## (110)-oriented Rb₂TaF₂Br₄ surface (C2/m), 17.8 Å film
PBEsol results
E_vac − E_F: 3.52 eV

## CoCu2Al4 (C2/m), (110) surface, 7.9 Å film
r²SCAN+rVV10 results
E_vac − E_F: 4.37 eV

## (001)-oriented TaPd₂ surface (I4/mmm), 12.5 Å film
PBEsol results
E_vac − E_F: 5.18 eV

## Bi2Ge3Te6 (R3m), (01-15) surface, ending in Ge over Te, Te, Bi and Te
r²SCAN+rVV10 results
E_vac − E_F: 4.60 eV

## (112̄0)-oriented TiAuAl surface (P6̄m2), 8.7 Å film
r²SCAN+SOC results
E_vac − E_F: 4.61 eV

## FeCo2Pt5Ni2 (P4/mmm), (110) surface, 3.8 Å film
r2SCAN results
E_vac − E_F: 5.18 eV

## iridium monoboride (IrB) (P6̄m2), (112̄0) surface plane, 4.5 Å film
PBEsol results
E_vac − E_F: 5.51 eV

## (110)-oriented Ni₃Bi₂S₂ surface (C2/m), outermost layer S, subsurface 2 Ni
r2SCAN results
E_vac − E_F: 5.32 eV

## (202̄1)-oriented Co₃Si surface (P6₃/mmc), no spin
PBEsol results
E_vac − E_F: 5.00 eV

## W2Mo3 (I4/mmm), (215) surface
r2SCAN results
E_vac − E_F: 4.12 eV

## HfTi2N2 (Immm), (010) surface
r2SCAN results
E_vac − E_F: 3.06 eV

## (102)-oriented Fe₂Ni surface (I4/mmm)
r2SCAN results
E_vac − E_F: 4.36 eV

## (001)-oriented Ca₂Ir₃PdGa₄ surface (P4̄m2), outermost layer Ca, subsurface Ir
r2SCAN results
E_vac − E_F: 2.70 eV

## (001)-oriented Dy₂Ir₂Zn surface (Immm)
r2SCAN results
E_vac − E_F: 2.63 eV

## (210)-oriented SmRhZn surface (Pnma), outermost layer Rh, subsurface Sm
r2SCAN results
E_vac − E_F: 3.55 eV

## (100)-oriented Sc₄TiN₄ surface (I4/m), 13.9 Å film
r2SCAN results
E_vac − E_F: 2.33 eV

## (107)-oriented Co₂Pt₃ surface (I4/mmm)
r2SCAN results
E_vac − E_F: 5.11 eV

## (001)-oriented Fe₂AlGe surface (P4/mmm), outermost layer half a layer of Fe, subsurface AlGe
r2SCAN results
E_vac − E_F: 4.17 eV

## (101̄2)-oriented HfTi₂WC₄ surface (P6₃/mmc)
r2SCAN results
E_vac − E_F: 4.42 eV

## (100)-oriented CoNiInSb surface (P2₁), 4.9 Å film
r²SCAN+SOC results
E_vac − E_F: 4.48 eV

## (110)-oriented Bi₃RhO₇ surface (C222₁), outermost layer 2 Bi, subsurface 2 O
r2SCAN results
E_vac − E_F: 4.23 eV

## (011̄)-oriented ordered TiGe₀.₁₂₅Si₀.₈₇₅ surface (P1̄), outermost layer TiGe, subsurface TiSi
r2SCAN results
E_vac − E_F: 3.86 eV

## (221)-oriented MgWRu₂ surface (Fm3̄m)
r2SCAN results
E_vac − E_F: 4.10 eV

## Ti3Pt5 (Ibam), (011) surface, ending in half a plane of Pt over half a plane of Pt and Pt
r2SCAN results
E_vac − E_F: 4.83 eV

## (111)-oriented Ni₂NbSn surface (Fm3̄m), no spin
r2SCAN results
E_vac − E_F: 4.82 eV

## (100)-oriented Cr₃AlB₄ surface (Pmmm), outermost layer 3 Cr, subsurface AlB₄
r2SCAN results
E_vac − E_F: 4.59 eV

## (0001)-oriented Fe₇Al₂ surface (P3̄m1), outermost layer half a layer of Fe, subsurface Fe and Fe
r2SCAN results
E_vac − E_F: 3.99 eV

## (100)-oriented LaSnSe surface (P4/nmm), 16.7 Å film
HSE12 results
E_vac − E_F: 3.60 eV

## (010)-oriented Fe₅CoAl₆ surface (P2/m), outermost layer 3 Fe, subsurface 3 Al
r2SCAN results
E_vac − E_F: 4.23 eV

## (100)-oriented Ni₇Si₈ surface (P2/m), outermost layer Ni, subsurface Ni and Si
r2SCAN results
E_vac − E_F: 4.58 eV

## Pd (Fm-3m), (311) surface, 3.5 Å film
r²SCAN+SOC results
E_vac − E_F: 4.72 eV
experiment: Pd (Fm-3m): work function 5 eV (photoelectric)

## (133̄)-oriented V₃(P₂S₆)₂ surface (C2), outermost layer 2 P, subsurface V₃S₁₀
r²SCAN+rVV10 results
E_vac − E_F: 5.96 eV